Simulation summary

compound, symmetry, functional, remark, result
Se2O2F2, C2, r2SCAN and r2SCAN+rVV10, signs depend on the cell's orientation, EO coefficient r12 19.0 pm/V; EO coefficient r22 14.5 pm/V; EO coefficient r61 10.7 pm/V; EO coefficient r32 -5.69 pm/V; EO coefficient r52 -4.75 pm/V; EO coefficient r63 -3.93 pm/V
VPb3Br2Cl6, C2/m, r2SCAN+U+rVV10, -, V-site μ_spin magnitude (incl. SOC) 2.50 μB